crystal  space group  theory  G0W0 hole density-of-states effective mass [m_0]
PbNb2O6  P-3  G0W0 from r²SCAN, with spin-orbit coupling where it matters, at 300 K  0.73